Crystal & Space group & Case & Functional & Remark & Result \\
\hline
vertical BiOCl/antimonene heterostructure of monolayers & - & - & r2SCAN+rVV10 with HSE06 band edges & - & conduction band offset (top layer relative to the bottom layer) -1.22 eV \\
orthorhombic MnMo5Ta6 & Immm & (011) surface, top layer half a plane of Mn, then Ta & r2SCAN & - & magnetization integrated within the sphere around each topmost Mn atom 4.01 μ_B \\
rhombohedral CdF6Pu & R-3m & - & r2SCAN+U & - & average volume of cadmium atoms by Bader partitioning 14.5 Å^3; average volume of plutonium atoms by Bader partitioning 16.6 Å^3; average volume of fluorine atoms by Bader partitioning 17.5 Å^3 \\
Cu2MgGeSe4 & I-42m & - & HSE06 & - & calculated energy gap 1.22 eV \\
SrRuIn4 & Pmma & - & r2SCAN & - & bulk elastic modulus 61 GPa \\
rhombohedral Mg5Nb3O12 & R3c & double counting: following, bands: r2scan, kelvin: 600 & r2SCAN+DMFT at 600 K & - & DMFT magnetic-ion character of the band-edge states (lesser of the two edge values, 0 if there is no gap or a broad band defines it) 0.00 % \\
interface of MgS0.625Se0.25Te0.125 with HgxMg1−xSe (x = 0.0625), pseudomorphic on InP(110) & - & - & HSE06 + SOC & - & conduction band offset (second layer relative to the first layer) -0.177 eV; valence band offset (first layer relative to the second layer) 0.196 eV; calculated bandgap of the first layer 3.112 eV; calculated bandgap of the second layer 3.131 eV \\
LaPt3Au2 & R3m & - & LDA & - & bulk elastic modulus 189 GPa \\
stannite CdCu2SiTe4 & I-42m & Cd-on-Cu antisite, under the most favorable growth conditions for the defect & r2SCAN+rVV10 with HSE06 band edges & - & E_form at the VBM (q = +1) 0.08 eV; E_form at the VBM (q = 0) 1.36 eV \\
WC-type TeZr & - & (21-31) surface, slab: large & r2SCAN & - & meta-GGA (r2SCAN) adsorption energy for *F -2.44 eV \\
tetragonal AgMg2Sc & P4/mmm & - & PBEsol & doubtful: the cell and its end members may not have kept one structure & ΔE_mix vs. Pm-3m MgSc and Pm-3m MgAg 20.79 meV/atom \\
orthorhombic Ag2S4SiSr & I222 & vacant Ag site & DD-RSH-CAM & - & acceptor level (0/−) above Ev 0.04 eV; acceptor level (0/−) below Ec 2.22 eV \\